Formula  Space group  Theory  Mean electron mass [electron masses]
B4O5F2  No. 12  r²SCAN+rVV10  1.00